Computed values

Calculations on Ga<sub>4</sub>RuSr [Pmma] with r2SCAN yield a permittivity at 633 nm (ε1) of 6.6 and a permittivity at 633 nm (ε2) of 20.
With r2SCAN, we obtain for Cu<sub>8</sub>Sc<sub>3</sub> [C2/m] a permittivity at 633 nm (ε1) of -3.1 and a permittivity at 633 nm (ε2) of 15.
Calculations on Cd<sub>3</sub>YbO<sub>4</sub> [Cmmm] with r2SCAN yield a permittivity at 633 nm (ε1) of 2.4 and a permittivity at 633 nm (ε2) of 0.69.
With r2SCAN, we obtain for RhNbAs<sub>2</sub> [Pnma] a permittivity at 633 nm (ε1) of 9.6 and a permittivity at 633 nm (ε2) of 18.